Simulation summary

r²SCAN predicts that Sc2MnPd (P4/mmm) has an orbital-resolved DOS at EF for Sc 3d (eV⁻¹ per Sc atom) of 0.80, an orbital-resolved DOS at EF for Mn 3d (eV⁻¹ per Mn atom) of 0.67 and an orbital-resolved DOS at EF for Pd 4d (eV⁻¹ per Pd atom) of 0.15. r²SCAN predicts that Hf2PdZnGe2 (Pmc2_1) has an orbital-resolved DOS at EF for Hf 5d (eV⁻¹ per Hf atom) of 1.23, an orbital-resolved DOS at EF for Pd 4d (eV⁻¹ per Pd atom) of 0.32, an orbital-resolved DOS at EF for Zn 3d (eV⁻¹ per Zn atom) of 0.029, an orbital-resolved DOS at EF for Ge 4s (eV⁻¹ per Ge atom) of 0.022 and an orbital-resolved DOS at EF for Ge 4p (eV⁻¹ per Ge atom) of 0.19.